Simulation summary

rhombohedral F6 Rh1 Sr1 in R-3, #148 by HSE06 => calculated band gap 2.28 eV